Simulation summary

| compound | space group | system | method | result |
|---|---|---|---|---|
| Cu2Ga2SeTe3 | Amm2 | - | PET-MAD-S 1.6 (machine-learned potential) | Hill shear modulus 22.86 GPa; aggregate Young's modulus Y (VRH) 59.97 GPa; maximum zone-centre vibrational frequency of the computational cell 238.5 cm^-1; ΔE relative to the C2 configuration 60.12 meV per atom; Poisson's ratio (Voigt–Reuss–Hill average) 0.311; longitudinal sound speed in the polycrystalline material 3.800 km s⁻¹ |
| monoclinic Pb$_{4}$CdSe$_{2}$STe$_{2}$ | Cm, #8 | - | SevenNet-0 (machine-learned potential) | Hill shear modulus 11.31 GPa; aggregate Young's modulus Y (VRH) 31.20 GPa; maximum zone-centre vibrational frequency of the computational cell 181.3 cm^-1; energy of mixing ΔE$_{mix}$ (reference states: Pb$_{4}$CdSe$_{3}$Te$_{2}$ and Pb$_{4}$CdS$_{3}$Te$_{2}$, both in space group R$\bar{3}$m) 1.069 meV per atom; Poisson's ratio (Voigt–Reuss–Hill average) 0.380; longitudinal sound speed in the polycrystalline material 2.755 km s⁻¹ |
| rhombohedral Ti$_{2}$ZnAl$_{3}$ | R$\bar{3}$m, #166 | - | HSE06 hybrid DFT | Hill shear modulus 102.8 GPa; aggregate Young's modulus Y (VRH) 240.3 GPa; C11 255.3 GPa; C12 50.45 GPa; C13 52.89 GPa; C33 265.4 GPa |
| rhombohedral Sc$_{3}$In$_{2}$AgSe$_{8}$ | R3m, #160 | - | MACE-MPA-0 (machine-learned potential) | Hill shear modulus 14.69 GPa; aggregate Young's modulus Y (VRH) 40.21 GPa; C11 73.62 GPa; C12 37.41 GPa; C13 39.27 GPa; C33 82.57 GPa |
| cubic Hf$_{3}$Zn | Pm$\bar{3}$m, #221 | - | PET-OMat-S (machine-learned potential) | Hill shear modulus 58.78 GPa; aggregate Young's modulus Y (VRH) 148.7 GPa; C11 166.6 GPa; C12 74.60 GPa; C44 69.27 GPa; Poisson's ratio (Voigt–Reuss–Hill average) 0.265 |
| rhombohedral Co$_{2}$Pd$_{3}$Ni$_{2}$ | R3m, #160 | - | SevenNet-l3i5 (machine-learned potential) | Hill shear modulus 64.96 GPa; aggregate Young's modulus Y (VRH) 175.0 GPa; C11 302.8 GPa; C12 141.9 GPa; C13 127.3 GPa; C33 319.3 GPa |
| trigonal Ga$_{6}$As$_{5}$Sb | P3m1, #156 | on the lattice of Al6As5Sb | DFT (PBEsol) | Hill shear modulus 38.25 GPa; aggregate Young's modulus Y (VRH) 95.30 GPa; C11 118.4 GPa; C12 38.85 GPa; C13 29.55 GPa; C33 129.9 GPa |
| Hf10Zn4AlGa | Cmmm | - | PET-MAD-S 1.6 (machine-learned potential) | Hill shear modulus 45.43 GPa; aggregate Young's modulus Y (VRH) 119.5 GPa; maximum zone-centre vibrational frequency of the computational cell 260.1 cm^-1; energy of mixing ΔE$_{mix}$ (reference states: Hf$_{5}$Zn$_{2}$Al and Hf$_{5}$Zn$_{2}$Ga, both in space group I4/mmm) 0.222 meV per atom; Poisson's ratio (Voigt–Reuss–Hill average) 0.315; longitudinal sound speed in the polycrystalline material 3.771 km s⁻¹ |